{"formula": "AuCu₇Pd₄", "sg": "P-3m1", "xc": "r2SCAN", "imaginary dielectric function ε2 (interband only) at 3 eV": 9.2, "imaginary dielectric function ε2 (interband only) at 5 eV": 5.5}
{"formula": "LaNiIn5", "sg": "P4/mmm", "xc": "r2SCAN", "imaginary dielectric function ε2 (interband only) at 3 eV": 12, "imaginary dielectric function ε2 (interband only) at 5 eV": 7.8}
{"formula": "In₆IrMg₂Sc₂", "sg": "P4/mmm", "xc": "r2SCAN", "imaginary dielectric function ε2 (interband only) at 3 eV": 14, "imaginary dielectric function ε2 (interband only) at 5 eV": 7.1}
{"formula": "CaAsO₃", "sg": "Cmcm", "xc": "r2SCAN", "imaginary dielectric function ε2 (interband only) at 3 eV": 0.20, "imaginary dielectric function ε2 (interband only) at 5 eV": 0.88}
{"formula": "ReSc₂B₆", "sg": "Pbam", "xc": "r2SCAN", "imaginary dielectric function ε2 (interband only) at 3 eV": 15, "imaginary dielectric function ε2 (interband only) at 5 eV": 9.2}
{"formula": "Nb3V3Rh2", "sg": "R32", "xc": "r2SCAN", "imaginary dielectric function ε2 (interband only) at 3 eV": 16, "imaginary dielectric function ε2 (interband only) at 5 eV": 14}
{"formula": "Tb₄SiBr₆", "sg": "Pbam", "xc": "r2SCAN+rVV10", "imaginary dielectric function ε2 (interband only) at 3 eV": 2.5, "imaginary dielectric function ε2 (interband only) at 5 eV": 2.6}
{"formula": "La₆Sb₃Se₂S", "sg": "C2/m", "xc": "r2SCAN+rVV10", "imaginary dielectric function ε2 (interband only) at 3 eV": 7.8, "imaginary dielectric function ε2 (interband only) at 5 eV": 7.3}
{"formula": "CuNiBaGe", "sg": "R3m", "xc": "r2SCAN", "imaginary dielectric function ε2 (interband only) at 0.5 eV": 26, "imaginary dielectric function ε2 (interband only) at 0.75 eV": 34, "imaginary dielectric function ε2 (interband only) at 1 eV": 25, "imaginary dielectric function ε2 (interband only) at 1.25 eV": 19, "imaginary dielectric function ε2 (interband only) at 1.5 eV": 16, "imaginary dielectric function ε2 (interband only) at 2 eV": 11}
{"formula": "Zn₄YCa₂Ge₄", "sg": "Immm", "xc": "r2SCAN", "imaginary dielectric function ε2 (interband only) at 3 eV": 20, "imaginary dielectric function ε2 (interband only) at 5 eV": 8.4}
{"formula": "Al₂Ga₂Zn", "sg": "Ibam", "xc": "r2SCAN", "imaginary dielectric function ε2 (interband only) at 0.5 eV": 121, "imaginary dielectric function ε2 (interband only) at 0.75 eV": 105, "imaginary dielectric function ε2 (interband only) at 1 eV": 94, "imaginary dielectric function ε2 (interband only) at 1.25 eV": 81, "imaginary dielectric function ε2 (interband only) at 1.5 eV": 51, "imaginary dielectric function ε2 (interband only) at 2 eV": 36}
{"formula": "Ag₂K₃F₇", "sg": "Ccce", "xc": "r2SCAN", "imaginary dielectric function ε2 (interband only) at 3 eV": 0.03, "imaginary dielectric function ε2 (interband only) at 5 eV": 0.04}
{"formula": "BiRu₂Sc", "sg": "Fm-3m", "xc": "r2SCAN", "imaginary dielectric function ε2 (interband only) at 0.5 eV": 23, "imaginary dielectric function ε2 (interband only) at 0.75 eV": 15, "imaginary dielectric function ε2 (interband only) at 1 eV": 14, "imaginary dielectric function ε2 (interband only) at 1.25 eV": 18, "imaginary dielectric function ε2 (interband only) at 1.5 eV": 24, "imaginary dielectric function ε2 (interband only) at 2 eV": 31}
{"formula": "La8Sb4AsTe3", "sg": "R-3m", "xc": "r2SCAN+rVV10", "imaginary dielectric function ε2 (interband only) at 3 eV": 9.2, "imaginary dielectric function ε2 (interband only) at 5 eV": 9.2}
{"formula": "WTa₃", "sg": "R-3m", "xc": "r2SCAN", "imaginary dielectric function ε2 (interband only) at 0.5 eV": 38, "imaginary dielectric function ε2 (interband only) at 0.75 eV": 13, "imaginary dielectric function ε2 (interband only) at 1 eV": 7.5, "imaginary dielectric function ε2 (interband only) at 1.25 eV": 6.8, "imaginary dielectric function ε2 (interband only) at 1.5 eV": 8.0, "imaginary dielectric function ε2 (interband only) at 2 eV": 14}
{"formula": "Y₄Se₃S₂", "sg": "C2/m", "xc": "r2SCAN+rVV10", "imaginary dielectric function ε2 (interband only) at 3 eV": 0.75, "imaginary dielectric function ε2 (interband only) at 5 eV": 6.5}
{"formula": "CuAgF₄", "sg": "I4/mcm", "xc": "r2SCAN+U", "imaginary dielectric function ε2 (interband only) at 0.5 eV": 13, "imaginary dielectric function ε2 (interband only) at 0.75 eV": 5.0, "imaginary dielectric function ε2 (interband only) at 1 eV": 1.4, "imaginary dielectric function ε2 (interband only) at 1.25 eV": 3.7, "imaginary dielectric function ε2 (interband only) at 1.5 eV": 1.2, "imaginary dielectric function ε2 (interband only) at 2 eV": 0.29}
{"formula": "PtCo₂V₂", "sg": "P4/mbm", "xc": "r2SCAN", "imaginary dielectric function ε2 (interband only) at 3 eV": 34, "imaginary dielectric function ε2 (interband only) at 5 eV": 7.7}
{"formula": "YPt2In7", "sg": "I4/mmm", "xc": "r2SCAN", "imaginary dielectric function ε2 (interband only) at 3 eV": 11, "imaginary dielectric function ε2 (interband only) at 5 eV": 5.2}
{"formula": "SnAg₂Ba₂", "sg": "C2/c", "xc": "r2SCAN", "imaginary dielectric function ε2 (interband only) at 3 eV": 8.1, "imaginary dielectric function ε2 (interband only) at 5 eV": 4.6}
{"formula": "AuWTa₂", "sg": "Cmmm", "xc": "r2SCAN", "imaginary dielectric function ε2 (interband only) at 0.5 eV": 57, "imaginary dielectric function ε2 (interband only) at 0.75 eV": 49, "imaginary dielectric function ε2 (interband only) at 1 eV": 51, "imaginary dielectric function ε2 (interband only) at 1.25 eV": 37, "imaginary dielectric function ε2 (interband only) at 1.5 eV": 29, "imaginary dielectric function ε2 (interband only) at 2 eV": 24}
{"formula": "PdCaTe", "sg": "P6₃/mmc", "xc": "r2SCAN", "imaginary dielectric function ε2 (interband only) at 3 eV": 13, "imaginary dielectric function ε2 (interband only) at 5 eV": 5.6}
{"formula": "Hf₂GeSi", "sg": "Amm2", "xc": "r2SCAN", "imaginary dielectric function ε2 (interband only) at 3 eV": 15, "imaginary dielectric function ε2 (interband only) at 5 eV": 12}
{"formula": "WLa₃C₃", "sg": "Cmcm", "xc": "r2SCAN", "imaginary dielectric function ε2 (interband only) at 3 eV": 9.6, "imaginary dielectric function ε2 (interband only) at 5 eV": 6.7}
{"formula": "OsGe₂", "sg": "C2/m", "xc": "r2SCAN", "imaginary dielectric function ε2 (interband only) at 3 eV": 18, "imaginary dielectric function ε2 (interband only) at 5 eV": 19}
{"formula": "Ga₂Zn₂Au₂Ca", "sg": "R-3m", "xc": "r2SCAN", "imaginary dielectric function ε2 (interband only) at 3 eV": 9.9, "imaginary dielectric function ε2 (interband only) at 5 eV": 4.9}
{"formula": "Sc₃S₄", "sg": "C2/m", "xc": "r2SCAN", "imaginary dielectric function ε2 (interband only) at 0.5 eV": 21, "imaginary dielectric function ε2 (interband only) at 0.75 eV": 11, "imaginary dielectric function ε2 (interband only) at 1 eV": 5.6, "imaginary dielectric function ε2 (interband only) at 1.25 eV": 4.7, "imaginary dielectric function ε2 (interband only) at 1.5 eV": 2.8, "imaginary dielectric function ε2 (interband only) at 2 eV": 0.96}
{"formula": "GaCuScY", "sg": "F-43m", "xc": "r2SCAN", "imaginary dielectric function ε2 (interband only) at 3 eV": 12, "imaginary dielectric function ε2 (interband only) at 5 eV": 7.5}
{"formula": "PdRu₂Zr₃", "sg": "P4/mmm", "xc": "r2SCAN", "imaginary dielectric function ε2 (interband only) at 3 eV": 14, "imaginary dielectric function ε2 (interband only) at 5 eV": 12}
{"formula": "Cu₄BaGe₂", "sg": "Cmmm", "xc": "r2SCAN", "imaginary dielectric function ε2 (interband only) at 0.5 eV": 32, "imaginary dielectric function ε2 (interband only) at 0.75 eV": 21, "imaginary dielectric function ε2 (interband only) at 1 eV": 13, "imaginary dielectric function ε2 (interband only) at 1.25 eV": 10, "imaginary dielectric function ε2 (interband only) at 1.5 eV": 12, "imaginary dielectric function ε2 (interband only) at 2 eV": 14}
{"formula": "NiMo₉Si₆", "sg": "I-42m", "xc": "r2SCAN", "imaginary dielectric function ε2 (interband only) at 3 eV": 17, "imaginary dielectric function ε2 (interband only) at 5 eV": 12}
{"formula": "InRhNd", "sg": "P-62m", "xc": "r2SCAN", "imaginary dielectric function ε2 (interband only) at 3 eV": 13, "imaginary dielectric function ε2 (interband only) at 5 eV": 6.1}